DFT results

Calculations on a neutral S vacancy (next to 2 Pt and 1 S) in PtPdS4 (space group P21/c) (24-atom cell, from the pure elements) with SCAN+rVV10 (remark: doubtful: it includes the strain energy of another functional's geometry) yield a ΔE_f of 3.29 eV.

With mBEEF, we obtain for a neutral vacancy on the Te sublattice (3-fold site) in BiTeO4 (space group Cc, #9) (24-atom cell, μ_i = μ_i(pure element)) (remark: doubtful: it includes the strain energy of another functional's geometry) a ΔE_f of 6.16 eV.

With vdW-DF-cx, we obtain for a neutral Y-on-Zn antisite in YIrZn (space group Cmcm, #63) (36-atom cell, μ_i = μ_i(pure element)) (remark: doubtful: it includes the strain energy of another functional's geometry) a ΔE_f of 0.26 eV.

With r2SCAN+D3(BJ), we obtain for a neutral vacancy on the N sublattice (site 1 of 5) in Ga3Al3N5P (space group Pm, #6) (24-atom cell, μ_i = μ_i(pure element)) a ΔE_f of 4.72 eV.

Calculations on a neutral vacancy on the B sublattice in Ru7B3 (space group P63mc, #186) (B-rich regime) with r2SCAN meta-GGA yield a ΔE_f of 1.23 eV.

Calculations on a neutral Pd-on-Sn antisite in Pd5SnGe (space group P4/mmm, #123) (28-atom cell, μ_i = μ_i(pure element)) with HSE06 hybrid DFT (remark: doubtful: it includes the strain energy of another functional's geometry) yield a ΔE_f of 2.40 eV.

Calculations on a neutral vacancy on the Cu sublattice in CuCrSe2 (space group R3m, #160) (Cu-rich regime) with r2SCAN meta-GGA yield a ΔE_f of -0.24 eV.

Calculations on a neutral vacancy on the Zr sublattice (site 2 of 5) in Hf2Zr5C3N4 (space group Cm, #8) (42-atom cell, μ_i = μ_i(pure element)) with HSE06 hybrid DFT (remark: doubtful: it includes the strain energy of another functional's geometry) yield a ΔE_f of 6.27 eV.

With r2SCAN+rVV10, we obtain for a neutral vacancy on the Te sublattice in rock-salt SrTe (space group Fm-3m, #225) (Te-rich regime) a ΔE_f of 4.71 eV.

With r2SCAN+rVV10, we obtain for neutral Cu at an interstitial site in YScIn2N4 (space group C2/m, #12) (32-atom cell, μ_i = μ_i(pure element)) (remark: doubtful: it includes the strain energy of another functional's geometry) a ΔE_f of 4.82 eV.

Calculations on a neutral Sn vacancy (site 2 of 3) in Pb3Sn3SSe5 (space group P3m1) (36-atom cell, from the pure elements) with PET-OMat-S (machine-learned potential) yield a ΔE_f of 0.78 eV.

With DFT (PBEsol), we obtain for neutral O at an interstitial site in Cs2NaInBr6 (space group Fm-3m, #225) (30-atom cell, μ_i = μ_i(pure element)) a ΔE_f of 0.23 eV.

Calculations on a neutral vacancy on the Bi sublattice in BaCuBiAs (space group P4/nmm, #129) (32-atom cell, μ_i = μ_i(pure element)) with DFT (PBEsol) (remark: doubtful) yield a ΔE_f of 0.63 eV.

Calculations on a neutral Cl-on-Se antisite (site 3 of 3) in WSe6ICl6 (space group P-1) (28-atom cell, from the pure elements) with PET-OMat-S (machine-learned potential) (remark: doubtful: it includes the strain energy of another functional's geometry) yield a ΔE_f of -0.07 eV.

With r2SCAN meta-GGA, we obtain for a neutral vacancy on the Ge sublattice in MnP-type NiGe (Ge-rich regime) a ΔE_f of 1.76 eV.

Calculations on a neutral vacancy on the Mn sublattice in Mn6CN2 (space group P-31m, #162) (27-atom cell, μ_i = μ_i(pure element)) with r2SCAN meta-GGA yield a ΔE_f of 1.61 eV.

Calculations on a neutral vacancy on the Te sublattice in K12Hg2BiTe5 (space group R-3m, #166) (Te-rich regime) with r2SCAN+rVV10 yield a ΔE_f of 3.91 eV.

With r2SCAN meta-GGA, we obtain for a neutral vacancy on the Ni sublattice in Ni3Pt2 (space group P-1, #2) (Ni-rich regime) a ΔE_f of 1.29 eV.

Calculations on a neutral Ta vacancy in HfTaB4 (space group P6/mmm) (54-atom cell, from the pure elements) with r2SCAN meta-GGA yield a ΔE_f of 1.25 eV.

With r2SCAN+D4, we obtain for a neutral vacancy on the N sublattice in Ho2YbN2 (space group P-3m1, #164) (N-rich regime) a ΔE_f of 4.59 eV.

With r2SCAN meta-GGA, we obtain for a neutral vacancy on the Se sublattice in MnSe (space group P63mc, #186) (Se-rich regime) a ΔE_f of 4.08 eV.

Calculations on a neutral Pt-on-Mo antisite in MoPt7 (space group I4/mmm, #139) (Pt-rich limit, 40-atom supercell) with HSE06 hybrid DFT (remark: doubtful: it includes the strain energy of another functional's geometry) yield a ΔE_f of -1.03 eV.

Calculations on a neutral vacancy on the O sublattice in GaRuO4 (space group P21/c, #14) (4e site (0.16, 0.19, 0.35), under O-rich conditions) with r2SCAN meta-GGA yield a ΔE_f of 2.20 eV.

Calculations on a neutral Se-on-S antisite in ordered CdS0.5Se0.5 (space group I-42d, #122) (40-atom cell, μ_i = μ_i(pure element)) with HSE06 hybrid DFT yield a ΔE_f of 0.05 eV.

With SevenNet-0+D3(BJ) (machine-learned potential), we obtain for a neutral vacancy on the Au sublattice (next to 1 F) in Au4FBr3 (space group Cmm2, #35) (32-atom cell, μ_i = μ_i(pure element)) a ΔE_f of 0.05 eV.

Calculations on a neutral H interstitial in In8N5P3 (space group Pm) (32-atom cell, from the pure elements) with r2SCAN meta-GGA yield a ΔE_f of 0.34 eV.

With DFT (PBEsol), we obtain for a neutral Ga-on-Co antisite in Co2Ga3 (space group P-3m1) (30-atom cell, Ga-rich) a ΔE_f of -0.41 eV.

Calculations on a neutral vacancy on the Ag sublattice in BaAg4Te3 (space group P4/mmm, #123) (Ag-rich regime) with r2SCAN+rVV10 yield a ΔE_f of 0.12 eV.

Calculations on neutral H at an interstitial site in Pu2O2S (space group P-3m1, #164) (30-atom cell, μ_i = μ_i(pure element)) with TM (remark: doubtful: it includes the strain energy of another functional's geometry) yield a ΔE_f of -0.20 eV.

With DFT-LDA, we obtain for a neutral vacancy on the Sn sublattice (site 4 of 4) in ordered Si0.5Sn0.5 (space group P3m1, #156) (Sn-rich limit, 32-atom supercell) (remark: doubtful) a ΔE_f of 3.16 eV.

With r2SCAN meta-GGA, we obtain for a neutral vacancy on the Cu sublattice in Cu6Sn5 (space group C2/c, #15) (4e site (0, 0.16, 0.25), under Cu-rich conditions) a ΔE_f of -0.01 eV.

With DFT (PBEsol), we obtain for a neutral Sb-on-As antisite (site 1 of 2) in In3PAsSb (space group Pmm2, #25) (24-atom cell, μ_i = μ_i(pure element)) a ΔE_f of 0.34 eV.